Q: What does MACE-MPA-0 (machine-learned potential) give for As4Hf3Mg [Pm-3m, no. 221]?
A: The cell volume is 159.2 Å³, the number of formula units Z is 1 and the volume per atom is 19.89 Å³.

Task: estimate the r²SCAN+rVV10 result for gadolinium triiodide [R-3, no. 148].
Answer: cell volume (hexagonal axes) 1032 Å³, number of atoms in the cell 24 and volume per atom 42.98 Å³

Task: estimate the r2SCAN result for La2Si2O7 [C2/m].
Answer: cell volume (22 atoms) 323.4 Å³ and volume per atom 14.70 Å³

Q: What does r2SCAN give for CsKTe2Zn [I4mm, no. 107]?
A: The cell volume (Z = 2) is 504.3 Å³.

Q: What does PBEsol give for Al3BP3Sb [Amm2]?
A: The cell volume (16 atoms) is 318.1 Å³.

Q: What does PET-OMat-S (machine-learned potential) give for OSW [P4/nmm, no. 129]?
A: The cell volume is 104.7 Å³ and the number of formula units Z is 2.

Q: What does r2SCAN give for FePtRuV [Pmmm, no. 47]?
A: The cell volume (Z = 1) is 54.64 Å³.

Q: What does r²SCAN+rVV10 give for Br6CrCs2Sn [P4/mmm, no. 123]?
A: The cell volume is 340.1 Å³ and the number of formula units Z is 1.

Q: What does MS1 give for Ge2SnTe4 [C2/m]?
A: The cell volume is 413.9 Å³ and the number of formula units Z is 2.

Task: estimate the r2SCAN result for KrO6Si3 [R-3m, no. 166].
Answer: cell volume (hexagonal axes) 925.2 Å³ and number of atoms in the cell 60

Task: estimate the r2SCAN result for GeNi6Pt2Si7 [Pm, no. 6].
Answer: cell volume 206.3 Å³ and number of formula units Z 1

Task: estimate the SevenNet-l3i5 (machine-learned potential) result for Ca2Cu2LaSe6Y [Pm, no. 6].
Answer: cell volume (12 atoms) 304.3 Å³ and volume per atom 25.36 Å³

Task: estimate the PET-OMat-S (machine-learned potential) result for Ba2O6RuTi [P4/mmm, no. 123].
Answer: cell volume 131.6 Å³ and number of atoms in the cell 10

Task: estimate the r2SCAN result for Br4CsI4In5O12Te4 [P1, no. 1].
Answer: cell volume 769.8 Å³ and number of atoms in the cell 30

Q: What does r²SCAN+rVV10 give for Ag2CdGeTeSe3 [Cm]?
A: The cell volume is 435.5 Å³ and the number of formula units Z is 2.

Task: estimate the r2SCAN result for B6Mo2Ti [R-3m, no. 166].
Answer: cell volume (hexagonal axes, Z = 3) 234.3 Å³